DFT results

cubic Ti2Ni (space group No. 227), Ir-on-Ni substitution (IrNi), 1 out of 8 / SCAN / electronic DOS in a window of about ±0.4 eV centered on the Fermi energy: 1.190 states/eV per atom
trigonal Zr5Si3N (space group No. 162) / HISS / electronic DOS in a window of about ±0.4 eV centered on the Fermi energy: 0.312 states/eV per atom